InGaMo$_{2}$O$_{8}$ (P$\bar{3}$m1, No. 164); r²SCAN+U; average electron effective mass 2.90 mₑ